Calculated properties

SnPt2Se6 in P-31m, trigonal by r2SCAN+D3(BJ) -> unit cell volume 215.4 Å³, number of formula units Z 1
FeB-type LaSi in Pnma, orthorhombic by DFT-PBEsol -> unit-cell volume (Z = 4) 198.2 Å³, volume per atom 24.78 Å³